Ba2CoB6O12 (R-3) | r²SCAN+U | effective density of states in the valence band at room temperature: 4.3e+20 per cm³ | splitting between the top valence band and the next same-spin band: 0.06 eV | energy separation between the spin-up and spin-down valence-band maxima: 0.36 eV
Ba2Ag2F7 (C2/m) | r2SCAN | effective density of states in the valence band at room temperature: 2.4e+20 per cm³ | splitting between the top valence band and the next same-spin band: 0.48 eV | energy separation between the spin-up and spin-down valence-band maxima: 0.25 eV
CsLaMnCl6 (P312) | r²SCAN+U+rVV10 | effective density of states in the valence band at room temperature: 8.5e+20 per cm³ | splitting between the top valence band and the next same-spin band: 0.00 eV | energy separation between the spin-up and spin-down valence-band maxima: 1.00 eV
K2Co3F8 (C2/m) | r²SCAN+U | effective density of states in the valence band at room temperature: 7.3e+20 per cm³ | splitting between the top valence band and the next same-spin band: 0.01 eV | energy separation between the spin-up and spin-down valence-band maxima: 0.68 eV
CsFeInCl6 (C2) | r²SCAN+U+rVV10 | effective density of states in the valence band at room temperature: 8.6e+20 per cm³ | splitting between the top valence band and the next same-spin band: 1.34 eV | energy separation between the spin-up and spin-down valence-band maxima: 0.77 eV
Mn2(CO3)3 (P1) | r²SCAN+U | effective density of states in the valence band at room temperature: 2.4e+20 per cm³ | splitting between the top valence band and the next same-spin band: 0.72 eV | energy separation between the spin-up and spin-down valence-band maxima: 0.89 eV
MnSO4 (P-1) | r²SCAN+U | effective density of states in the valence band at room temperature: 1.3e+20 per cm³ | splitting between the top valence band and the next same-spin band: 0.57 eV | energy separation between the spin-up and spin-down valence-band maxima: 0.33 eV
Ce4WO10 (I4/m) | r²SCAN+U | effective density of states in the valence band at room temperature: 4.2e+20 per cm³ | splitting between the top valence band and the next same-spin band: 0.05 eV | energy separation between the spin-up and spin-down valence-band maxima: 1.14 eV